Calculated properties

According to PET-OMat-S (machine-learned potential), Mg6STeSe4 (space group C2/m) has a volume per atom of 21.3 A^3/atom. According to DFT (PBEsol), La₃B₂C₂N₂ (space group #12) (+0.5% biaxial strain in the (100) plane) has an electronic density of states near the Fermi level (within about 0.2 eV) of 0.226 states/eV per atom, an E_strain of 0.390 meV/atom and an average in-plane stress (tensile positive) of 0.899 GPa.